Computed values

compound, symmetry, functional, temperature coefficient of resistance (TCR) at 300 K [% per K], resistivity ρ at T = 77 K [micro-ohm cm], resistivity of a 8 nm nanowire along the most favorable of the three axes at 300 K [micro-ohm cm], current-weighted average electron MFP ⟨ℓ⟩ at 300 K [nm], Drude scattering time τ at 300 K [fs], "κe (Wiedemann–Franz, 300 K) [W/(m K)]"
hexagonal AgLuSi, P-62m, r2SCAN, 0.37, 10, 65, 13, 32, 11